Computed values

Formula & Symmetry & Functional & Result \\
\hline
tetragonal yttrium cobalt aluminum silicide Y$_{2}$CoAl$_{4}$Si$_{2}$ & I4/mmm, #139 & r²SCAN & V$_{zz}$(Y) 1.80 ×10²¹ V/m²; Y quadrupolar asymmetry parameter η$_{Q}$ 0.00; V$_{zz}$(Co) 2.17 ×10²¹ V/m²; Co quadrupolar asymmetry parameter η$_{Q}$ 0.00; Co quadrupolar coupling constant C$_{Q}$ (absolute value) 22.1 MHz; position of the highest-frequency peak in the cobalt NQR spectrum 4.73 MHz \\
Li6Mn2ON2S & P4mm & r²SCAN & modulus of rigidity 45 GPa; Young's modulus (Y) 112 GPa \\